We ran r2SCAN meta-GGA on Pr2Pd3Al5 (Ibam) and found that its volume of the unit cell (40 atoms) is 776.8 Å³. When MoTeSe (R3m) is calculated with rev-vdW-DF2, the conventional cell volume (hexagonal axes) is 204.8 Å³ and the number of atoms in the cell is 9. We ran DFT (PBEsol) on Pd8PtBa3 (R-3m) and found that its unit cell volume (hexagonal axes) is 706.3 Å³ and its number of atoms in the cell is 36. When TaLaMg2O6 (R-3) is calculated with SevenNet-0 (machine-learned potential), the unit cell volume (hexagonal axes) is 394.3 Å³ and the number of atoms in the cell is 30. When Ga2SrSe2Te2 (Cccm) is calculated with r2SCAN meta-GGA, the unit cell volume (28 atoms) is 860.9 Å³. When Al3Ga3AsP2Sb3 (P31m) is calculated with DFT (PBE), the cell volume (12 atoms) is 307.1 Å³ and the volume per atom is 25.59 Å³. We ran HSE06 hybrid DFT on La6SiPb2 (Amm2) and found that its unit cell volume is 584.7 Å³ and its number of atoms in the cell is 18. We ran r²SCAN+rVV10 on PbZn(OH)4 (C2) and found that its unit-cell volume (20 atoms) is 203.0 Å³.